When HoSI (space group Pmmn) (at 300 K) is calculated with r2SCAN+rVV10, the median free path (heat carriers) is 12 nm, the median speed (heat carriers) is 1.6 km/s and the median lifetime (heat carriers) is 9.0 ps.